Simulation summary

formula	symmetry	functional	cell volume (Z = 2) [Å³]	volume per atom [Å³]
Zn3SSeTe	Cm	r²SCAN+D4	277.5	23.13